Sc5MgRu4 (P4/mmm)
functional: r2SCAN meta-GGA
reflectivity (450 nm): 42 %
reflectivity (550 nm): 46 %
reflectivity (633 nm): 45 %
reflectivity (650 nm): 45 %